Calculated properties

revPBE run on LaIn3 [Pm-3m, No. 221] finished: longitudinal velocity of sound = 3.34 km s⁻¹, shear-wave speed = 1.87 km s⁻¹, θ_D = 203 K; vs experiment: Debye temperature = 168.5 K (calorimetric, from lattice specific heat above 20 K)